Q: What does DFT-r2SCAN give for NdOs4Sb12 [Im-3]?
A: The modulus of rigidity is 60.2 GPa, the Young's modulus E is 153 GPa, the Poisson's ratio is 0.27, the theoretical density is 9.58 g cm⁻³, the bulk modulus (K) is 110 GPa and the universal anisotropic index is 0.40.